Computed values

Within DFT-HSE06, the (11-20) surface plane of BaMgCu2 (space group P6_3/mmc) (9.0 Å thick) (remark: doubtful: it includes the strain energy of another functional's geometry) is found to have an E_surf of 0.64 J/m². Within DFT-r2SCAN, PtCuAl (space group Fdd2) is found to have an interband part of Im ε(ω) at a photon energy of 0.5 eV of 19, an interband part of Im ε(ω) at a photon energy of 0.75 eV of 27, an interband part of Im ε(ω) at a photon energy of 1 eV of 32, an interband part of Im ε(ω) at a photon energy of 1.25 eV of 34, an interband part of Im ε(ω) at a photon energy of 1.5 eV of 31 and an interband part of Im ε(ω) at a photon energy of 2 eV of 19. CuAu3In (space group Pmmn) was studied in DFT-r2SCAN, where its interband part of Im ε(ω) at a photon energy of 3 eV equals 8.3 and its interband part of Im ε(ω) at a photon energy of 5 eV equals 4.7. BaMg2V2O8 (space group I41/acd) was studied in DFT-r2SCAN, where its ν of the strongest IR band equals 788 1/cm, its intensity of the strongest IR band equals 2913 km/mol, its combined IR intensity of all vibrational modes equals 9553 km/mol and its wavenumber of the highest-lying longitudinal polar phonon equals 927 1/cm. V5Mo5Cr2 (space group C2/m) was studied in DFT-r2SCAN, where its V 3d contribution to N(EF) in states per eV per V atom equals 0.72, its Mo 4d contribution to N(EF) in states per eV per Mo atom equals 0.33 and its Cr 3d contribution to N(EF) in states per eV per Cr atom equals 0.59. As measured, BaHgGeSe4 (Ama2) has a band gap of 2.49 eV (orthorhombic). Within DFT-HSE06, BaHgGeSe4 (space group Ama2) is found to have a calculated energy band gap of 2.12 eV. 92ZrO2-8HfO2 glass (mol%) was studied in DFT-r2SCAN (remark: a learned potential made the glass), where its static dielectric constant ε0 equals 24.770. rhombohedral praseodymium aluminate was studied in optB86b-vdW, where its heat of formation equals -3.49 eV/atom. BaIn2H2 (space group P-3m1) was studied in LDA (VWN), where its DOS near EF (about ±0.2 eV) equals 0.049 states/eV per atom. Within r2SCAN+rVV10, silicon diarsenide (space group Pnma) is found to have an electron effective mass of 0.31 mₑ. Within DFT-r2SCAN, CoNi2Pt8 (space group C2/m) is found to have a cobalt electric field gradient (Vzz) of -2.53 ×10²¹ V/m², an asymmetry parameter of the electric field gradient at Co of 0.57, a Co quadrupolar coupling magnitude of 25.7 MHz, a highest-frequency Co NQR line of 5.31 MHz and a nickel electric field gradient (Vzz) of 4.56 ×10²¹ V/m². Within DFT-HSE06, the (101) surface plane of C10H12CdN4O4 (space group P-1) (H-terminated, with H (out of CH), CN, C, C2ON2H3 (out of C2O2N2H4) and C beneath, from the bulk band edges) is found to have a valence band maximum below the vacuum level of 7.13 eV. The (001) surface plane of Ta4NbRe3 (space group P4/mmm) was studied in DFT-PBEsol, where its E_surf equals 3.61 J/m². Within r2SCAN+rVV10, a P4/mbm V3B2(100)/Pnnm FeP2(001) junction is found to have a shortest interatomic distance across the interface of 1.96 Å and an interface dipole (ID) of -1.27 eV. Within DFT-r2SCAN, SrNbWO6 (space group P21/m) is found to have a mass per unit volume of 6.52 g/cm3, an atomisation energy per atom of 6.53 eV/atom and a total density of states (TDOS) at EF of 0.218 per eV per atom. Within DFT-r2SCAN, germanium(oP32) is found to have a heat of formation of 0.07 eV/atom. Ba3SrPb2S8 (space group C2) was studied in PET-OMat-S (machine-learned potential), where its heat of formation equals -1.25 eV/atom. Rb3Pr2AcTe6 (space group C2/m) was studied in r2SCAN+rVV10, where its heat of formation equals -1.70 eV/atom. Within DFT-r2SCAN, Sc2HfZrO (space group P4/mmm) is found to have an unsigned on-site spin magnetic moment (Hf, w/ SOC) of 0.31 μ_B. Electrons in Ca2BN2Cl (space group Pnma) was studied in r2SCAN with spin–orbit coupling, where its thermopower at room temperature for a doping level of 1e+18 cm⁻³ equals -392 uV/K, its thermopower at room temperature for a doping level of 1e+19 cm⁻³ equals -203 uV/K, its thermopower at room temperature for a doping level of 1e+20 cm⁻³ equals -65 uV/K and its thermopower at room temperature for a doping level of 1e+21 cm⁻³ equals -51 uV/K. K3LiCd2H8 (space group P-3m1) was studied in DFT-r2SCAN, where its dNN(Cd–H) equals 1.76 Å, its dNN(Li–H) equals 2.11 Å and its dNN(K–H) equals 2.56 Å. A defect pair of Na substituting for Sn and Na substituting for Sn in alpha-stannous oxide (space group P4/nmm) was studied in DFT-HSE06, where its total magnetisation (charge state -2) equals 0 μ_B. MoCoNi (space group Imm2) was studied in DFT-r2SCAN, where its Mo 4d contribution to N(EF) in states per eV per Mo atom equals 0.54, its Co 3d contribution to N(EF) in states per eV per Co atom equals 0.57 and its Ni 3d contribution to N(EF) in states per eV per Ni atom equals 0.68. LaY2In6 (space group P6/mmm) was studied in DFT-r2SCAN, where its atomic volume equals 26.2 A^3/atom. Within HSE06 with spin–orbit coupling, electrons in Sr2P2O7 (space group Pnma) is found to have a thermopower at 600 K for a doping level of 1e+18 cm⁻³ of -496 uV/K, a thermopower at 600 K for a doping level of 1e+19 cm⁻³ of -301 uV/K and a thermopower at 600 K for a doping level of 1e+20 cm⁻³ of -127 uV/K. Within r2SCAN+rVV10, BeSnSb2 (space group I-42d) is found to have a bulk modulus divided by modulus of rigidity of 1.55, a longitudinal sound velocity of 4.25 km s⁻¹, a transverse speed of sound of 2.50 km s⁻¹, an average speed of sound of 2.77 km s⁻¹, a characteristic Debye temperature Θ of 272 K and a κ_min of 0.56 W m-1 K-1. Within DFT-r2SCAN, La3AuIn3 (space group C2/m) is found to have a La 5d contribution to N(EF) in states per eV per La atom of 0.72, a La 4f contribution to N(EF) in states per eV per La atom of 0.076, an Au 5d contribution to N(EF) in states per eV per Au atom of 0.078, an In 5s contribution to N(EF) in states per eV per In atom of 0.018 and an In 5p contribution to N(EF) in states per eV per In atom of 0.49. Pd3AgAu (space group C2/m) was studied in DFT-r2SCAN, where its calculated energy band gap equals 0.00 eV. BaPd2Si2 (space group Cmcm) was studied in DFT-r2SCAN, where its real relative permittivity (n² − k²) at 633 nm equals -0.47 and its ε2 at 633 nm equals 18. Ba5Re3O15Br (space group P6_3cm) was studied in DFT-r2SCAN, where its VB1–VB2 splitting equals 0.00 eV. Hf4CO (space group P2_1/c) was studied in DFT-r2SCAN, where its bulk elastic modulus equals 181 GPa. Within MS-PBEl, the (111) surface of UAl3 (space group Pm-3m) (9.7 Å film) (remark: not the ground state; doubtful: it includes the strain energy of another functional's geometry) is found to have an E_surf of 1.62 J/m².